DFT results

Task: estimate the r2SCAN result for C15 NpFe2.
Answer: V_zz at the Np nucleus 0.00 ×10²¹ V/m², V_zz at the Fe nucleus -6.55 ×10²¹ V/m² and asymmetry parameter η of the Fe EFG tensor 0.00

Task: estimate the r2SCAN result for tetragonal RbNa2H2F [I4/mmm].
Answer: lowest Γ-point phonon frequency excluding acoustic modes (imaginary reported as negative) -89.44 cm-1, mean electronic dielectric constant ε_∞ 2.535, direction-averaged n(0) 1.592 and optical anisotropy Δn (n_e − n_o) -0.043

Task: estimate the r2SCAN result for Ta5VS4 [Aem2].
Answer: magnetic moment 0.00 μB per atom

Q: What does r2SCAN give for hexagonal SmRh3Si2 [P6/mmm]?
A: The position of the strongest Raman peak is 336 cm-1.

Q: What does r2SCAN+rVV10 give for monoclinic La6C2N [C2/m]?
A: The basal spacing of the crystal is 6.79 Å and the minimum interatomic separation between neighbouring layers is 4.14 Å.

Q: What does r2SCAN+rVV10 shifted to the HSE06 gap give for RbNaI2 [R-3m]?
A: The long-wavelength limit of the optical refractive index n_∞ is 1.77, the high-frequency dielectric constant ε_∞ is 3.15, the real refractive index (589 nm) is 1.82, the zero-frequency electronic birefringence Δn(0) is 0.008, the optical anisotropy Δn (589 nm) is 0.010 and the Abbe number (ν_d) is 26.

Task: estimate the r2SCAN result for TiMnPtAl [F-43m].
Answer: elastic stiffness C11 360 GPa, elastic stiffness C12 132 GPa and elastic stiffness C44 126 GPa

Q: What does PBEsol+U give for rhombohedral MgZnTi2O6 [R3]?
A: The mixing enthalpy with respect to R-3 ZnTiO3 and R-3 MgTiO3 is -1.599 meV/atom.

Task: estimate the r2SCAN result for CaAu2Zn4 [P42/mnm].
Answer: Re ε_r at 633 nm wavelength -11 and ε″(633 nm) 21

Q: What does r2SCAN give for the MgCu2/ZnO (000-1) interface?
A: The areal energy density of the interface is -1.96 J m-2.

Q: What does r2SCAN+SOC give for orthorhombic MnNiZn [Imm2]?
A: The local orbital moment on Ni for spin quantisation along the a axis is 0.030 Bohr magnetons and the μ_orb of Ni (spins ∥ b) is 0.036 Bohr magnetons.

Task: estimate the r2SCAN shifted to the HSE06 gap result for tetragonal La4Cu4O4SeS3 [P4mm].
Answer: index of refraction at 589 nm for light polarized perpendicular to the c-axis 2.68 and refractive index at 589 nm for light polarized along c 2.53

Q: What does r2SCAN give for hexagonal In3PO4 [P63]?
A: The formation energy relative to the convex hull is 51 meV/atom, the cohesive energy E_c is 4.39 eV atom⁻¹ and the ρ is 5.03 g/cm^3.

Q: What does AK13 give for monoclinic Sr2As2O2TeSe2 [C2/m]?
A: The mean electronic dielectric constant ε_∞ is 11.39 and the direction-averaged n(0) is 3.375.

Q: What does r2SCAN with HSE06 band edges give for a tellurium-on-copper antisite defect (TeCu) in monoclinic Cu10Te4S13 [Cm] (2a site, fractional coordinates 0, 0, 0, growth limit where the defect forms most readily)?
A: The E_form (E_F at midgap) is 1.28 eV.

Task: estimate the r2SCAN result for LaCu3 [Cmcm].
Answer: ρ 7.79 g/cm^3, E_compound − E_competing phases 25 meV/atom, cohesive energy E_c 4.04 eV atom⁻¹ and electronic density of states at the Fermi level N(E_F) 0.47 per eV per atom

Task: estimate the r2SCAN+SOC result for hexagonal Mg2V3O8 [P63mc].
Answer: μ₀M_spin 0.26 T

Task: estimate the r2SCAN result for orthorhombic MgScVS4 [Imma].
Answer: formation energy relative to the convex hull 42 meV/atom, cohesive energy E_c 4.85 eV atom⁻¹ and ρ 2.88 g/cm^3

Task: estimate the r2SCAN result for orthorhombic IrAgB [Fdd2].
Answer: shear modulus 78.8 GPa, elastic modulus (E) 210 GPa, Poisson's ratio 0.33, ρ 13.1 g/cm^3, K 209 GPa and universal elastic anisotropy index 0.61

Task: estimate the r2SCAN+SOC result for n-type conduction in cubic HfAuIn [F-43m] (remark: The undoped crystal's own electrons and holes change the coefficient by 10 μV/K or more up to 10¹⁹ per cm³ at 600 K and up to 10²⁰ at 900 K, and the second set's often at heavier doping and lower temperature too. Those values hang on the gap, and on giving electrons and holes the same relaxation time. HSE06 gives these bands a gap of 0.51 eV).
Answer: Seebeck coefficient (1e+18 cm⁻³ doping, 900 K) -164 μV/K, Seebeck coefficient (1e+19 cm⁻³ doping, 900 K) -224 μV/K, Seebeck coefficient (1e+20 cm⁻³ doping, 900 K) -252 μV/K and Seebeck coefficient (1e+21 cm⁻³ doping, 900 K) -102 μV/K

Task: estimate the PBEsol result for cubic AgICl6 [Fm-3m].
Answer: average volume per atom 32.6 Å3/atom

Task: estimate the r2SCAN, from the optical spectrum result for Mo3Te4 [R-3].
Answer: plasma frequency of the conduction electrons 0.96 eV

Q: What does r2SCAN give for hexagonal Sc2C [P63/mmc]?
A: The electron occupation of the 3d subshell per scandium atom is 1.7, the scandium 3d band centre (filled states only, Fermi level at zero) is -1.92 eV, the electron occupation of the 2p subshell per carbon atom is 3.5 and the carbon 2p band centre (filled states only, Fermi level at zero) is -2.44 eV.

Task: estimate the HSE06+SOC result for rhombohedral As2TeSe2 [R-3m].
Answer: undoped a-axis Seebeck coefficient at 300 K -566 μV/K, undoped a-axis Seebeck coefficient at 600 K -294 μV/K, undoped a-axis Seebeck coefficient at 900 K -200 μV/K, undoped c-axis Seebeck coefficient at 300 K -83 μV/K, undoped c-axis Seebeck coefficient at 600 K -54 μV/K and undoped c-axis Seebeck coefficient at 900 K -44 μV/K